Compound & Symmetry & Case & Method & Frequency below which heat is carried (50%) [cm-1] & Frequency below which heat is carried (90%) [cm-1] \\
\hline
CdGaSbTe & R3m & at 600 K & r²SCAN+rVV10 & 39 & 84 \\
K₂Ca₃Si₃O₁₀ & C2/c, no. 15 & temperature: 300 K & r²SCAN & 75 & 395 \\
CaGa₂O₄ & Fd3̄m, no. 227 & temperature: 300 K & r²SCAN & 58 & 201 \\
Bi₂MnSe₄ & C2/m, no. 12 & temperature: 300 K & r²SCAN+rVV10 & 27 & 98 \\
SrZnO₂ & R3̄m, no. 166 & temperature: 300 K & r²SCAN & 55 & 126 \\